Q: What does DFT-r2SCAN give for Na6Fe4O9 [C2]?
A: The cell volume per atom is 12.9 Å³/atom.